Within r²SCAN, CaY₂SnC in P4/mmm is found to have a density of states at the Fermi level with spin-orbit coupling of 0.09 per eV per atom.
Within r2SCAN+rVV10, La₈P₃NTe₄ in R-3m is found to have a density of states at the Fermi level with spin-orbit coupling of 0.40 per eV per atom.
Within r²SCAN, TiIr₄Zn₂Ge in P4/mmm is found to have a density of states at the Fermi level with spin-orbit coupling of 0.26 per eV per atom.
Within r²SCAN, Ba₃In₂Sn₇ in R-3m is found to have a density of states at the Fermi level with spin-orbit coupling of 0.40 per eV per atom.
Within r²SCAN, W₂RhPt₅ in Amm2 is found to have a density of states at the Fermi level with spin-orbit coupling of 0.35 per eV per atom and a cohesive energy with SOC of 6.00 eV per atom.
Ni₇Pt₄ in P-1 was studied in r²SCAN, where its density of states at the Fermi level with spin-orbit coupling equals 0.96 per eV per atom and its cohesive energy with SOC equals 4.85 eV per atom.
Ba₂Pt₄Ga₃Si in P-4m2 was studied in r²SCAN, where its density of states at the Fermi level with spin-orbit coupling equals 0.56 per eV per atom.
UPu₂N₄ in Pbam was studied in r²SCAN, where its density of states at the Fermi level with spin-orbit coupling equals 0.93 per eV per atom.
Mg₁₄AlSb in Amm2 was studied in r²SCAN, where its density of states at the Fermi level with spin-orbit coupling equals 0.33 per eV per atom.
Within r²SCAN, Mn₄SbAs₃ in P-6m2 is found to have a density of states at the Fermi level with spin-orbit coupling of 0.46 per eV per atom.
Within r²SCAN, CaTaNi10 in Pmmm is found to have a density of states at the Fermi level with spin-orbit coupling of 0.77 per eV per atom and a cohesive energy with SOC of 4.65 eV per atom.
Fe₄CoPtSi₂ in P-4m2 was studied in r²SCAN, where its density of states at the Fermi level with spin-orbit coupling equals 0.24 per eV per atom and its cohesive energy with SOC equals 5.01 eV per atom.